First-principles data

crystal & symmetry & method & result \\
\hline
Mg17Zn11Al & Cm & r²SCAN & volume of the conventional unit cell (58 atoms) 1061 Å³ \\
Ca6Zr5TiF36 & C2/m & PBE0 & volume of the conventional unit cell (96 atoms) 1841 Å³ \\
Li2AuSb & F-43m & r2SCAN+D4 & volume of the conventional unit cell 276.9 Å³; number of formula units Z 4; volume per atom 17.31 Å³ \\
FeCo3 & P2/m & r²SCAN & volume of the conventional unit cell (Z = 2) 89.52 Å³; volume per atom 11.19 Å³ \\
BaSrMn2P4 & Amm2 & r²SCAN & volume of the conventional unit cell 731.5 Å³; number of formula units Z 4 \\
Hf2W2NbN5 & Cm & LDA & volume of the conventional unit cell 210.2 Å³; number of atoms in the cell 20 \\
SrBiAsO6 & P312 & r²SCAN & volume of the conventional unit cell (9 atoms) 128.1 Å³ \\
Na2PbGeCl6 & R3 & r²SCAN & volume of the conventional unit cell (hexagonal axes, Z = 3) 857.1 Å³ \\
BeSO4 & P3121 & r²SCAN & volume of the conventional unit cell 190.6 Å³; number of formula units Z 3 \\
rock-salt HfN & Fm-3m & optB88-vdW & volume of the conventional unit cell 93.18 Å³; number of atoms in the cell 8 \\
BaLaO2Cl & P4mm & LDA & volume of the conventional unit cell 120.3 Å³; number of atoms in the cell 5 \\
YIn3O6 & Pc & PBEsol & volume of the conventional unit cell (20 atoms) 253.9 Å³ \\
BaEr2CoO5 & Pnma & r2SCAN+U & volume of the conventional unit cell 483.8 Å³; number of formula units Z 4 \\
Mn2ZrNbO8 & Cmmm & r2SCAN+U & volume of the conventional unit cell 266.4 Å³; number of formula units Z 2 \\
K4Sn4As2BiSb & I4mm & r2SCAN+SOC & volume of the conventional unit cell 862.4 Å³; number of atoms in the cell 24; volume per atom 35.93 Å³ \\
Cu9Se8 & Fm-3m & SevenNet-l3i5 (machine-learned potential) & volume of the conventional unit cell (Z = 4) 1314 Å³ \\